{"formula": "α-wolfram", "xc": "AM05", "volume of the conventional unit cell (2 atoms) [Å³]": 31.24, "volume per atom [Å³]": 15.62}
{"formula": "tetragonal FeGa2Se4", "sg": "P-42m", "xc": "r²SCAN", "unit-cell volume (7 atoms) [Å³]": 169.7}
{"formula": "orthorhombic PrScPt2Zn", "sg": "F222", "xc": "r²SCAN", "unit cell volume (Z = 4) [Å³]": 412.5}
{"formula": "BaTiF6", "sg": "R-3m", "xc": "HSE", "volume of the unit cell (hexagonal axes) [Å³]": 350.2, "number of atoms in the cell": 24, "volume per atom [Å³]": 14.59}
{"formula": "Sr3Fe2O7", "sg": "Cmcm", "xc": "r²SCAN", "conventional cell volume (Z = 4) [Å³]": 589.9}
{"formula": "NaClF2", "sg": "R-3m", "xc": "r²SCAN", "conventional cell volume (hexagonal axes) [Å³]": 201.2, "number of atoms in the cell": 12}
{"formula": "triclinic Cd2SiGeP3Bi", "sg": "P1", "xc": "r²SCAN", "cell volume V [Å³]": 195.3, "number of formula units Z": 1}
{"formula": "monoclinic CaOBr", "sg": "C2/m", "xc": "rVV10", "unit cell volume (Z = 4) [Å³]": 260.9}